crystal, symmetry, case, theory, result
chalcopyrite CuAlTe2(1 1 0) slab, -, -, "HSE06, with the vacuum from r²SCAN+rVV10", surface ionisation energy by HSE06 5.42 eV; surface electron affinity by HSE06 3.15 eV
tetragonal CdAl2Te4(0 0 1) slab, "I-42m, #121", -, "HSE06, with the vacuum from r²SCAN+rVV10", surface ionisation energy by HSE06 5.24 eV; surface electron affinity by HSE06 at the most stable face 3.04 eV
monoclinic Zn2P2SeS5(0 0 1) slab, "C2/m, #12", against: water, "HSE06, with the vacuum from r²SCAN+rVV10", surface ionisation energy by HSE06 6.52 eV; surface electron affinity by HSE06 3.45 eV
trigonal NaLiTiF6(10-10) slab, "P312, #149", against: InP, "HSE06, with the vacuum from r²SCAN+rVV10", surface ionisation energy by HSE06 10.10 eV; surface electron affinity by HSE06 2.84 eV